DFT results

[LAK] Fe₂Ta (P6₃/mmc): magnetic moment = 4.76 μB/formula unit
[GGA-PBEsol] vanadium dioxide (VO₂) (Pbca): total magnetic moment = 1.00 μB per formula unit
[r2SCAN+U] UGdSr₂O₆ (Fm-3m): total magnetic moment = 8.0 μB/formula unit
[r²SCAN] Zn₆P₃N (P4₂/nmc): total spin moment per formula unit = 0.00 μB
[r²SCAN] YRh(BO3)2 (P-3): net moment per formula unit = 0.00 μB
[r²SCAN] PaNiCeS₄ (P-1): total magnetic moment = 1.00 μB/formula unit
[rev-vdW-DF2] alpha-platinum(IV) oxide (P-3m1): M_tot per f.u. = 0.00 μB
[r²SCAN] ZrFeBi (F-43m) (remark: the magnetic order is undecided): net magnetic moment = 1.0 μB per formula unit
[r²SCAN] Rh₆Fe₅Mn (Cmmm): total magnetic moment = 27.29 μB per formula unit
[r2SCAN+rVV10] Ni₂Ge₃O₈ (C2/m) (remark: other calculations of this phase find no net moment): net moment per formula unit = 4.00 μB
[r²SCAN] Mn₃CuLi₂N₃ (Pmmn): magnetic moment = 0.00 μB per formula unit
[HSE] MnAu₂ (I4/mmm): total magnetic moment per formula unit = 4.35 μB
[r²SCAN] Co₁₀MoAl (R-3) (remark: another spin order may be lower): net magnetic moment = 14.90 μB/formula unit
[r2SCAN+U] normal spinel ZFO: total magnetic moment per formula unit = 0.00 μB
[r²SCAN] Pd₈Np (I4/mmm) (remark: the magnetic order is undecided): M_tot per f.u. = 0.00 μB
[r2SCAN+rVV10] SiH₂S (C2/m): total magnetic moment per formula unit = 0.00 μB